Sc<sub>2</sub>GeSiO<sub>7</sub> [Cm] | SevenNet-0 (machine-learned potential) | volume of the unit cell (22 atoms) 271.4 Å³